Crystal & Space group & Method & (ρλ)_avg over directions [10⁻¹⁶ Ω m²] & Resistivity–mean free path product in the basal plane [10⁻¹⁶ Ω m²] & ρ$_{0λ}$ along c [10⁻¹⁶ Ω m²] & VRH Poisson's ratio & Isotropic aggregate V$_P$ [km/s] & S-wave velocity of the polycrystalline material [km/s] \\
\hline
ordered LaAgSb$_{0.5}$P$_{0.5}$ & P$\bar{6}$m2, no. 187 & PBEsol & 15.88 & 15.35 & 17.05 & 0.296 & 4.175 & 2.246 \\
TiCu$_2$Pt & P4mm, no. 99 & PBEsol & 9.525 & 8.318 & 13.42 & 0.351 & 4.760 & 2.283 \\